Simulation summary

Task: estimate the HSEsol result for Cu2O in Cmcm.
Answer: volume of the unit cell (Z = 4) 158.1 Å³ and volume per atom 13.17 Å³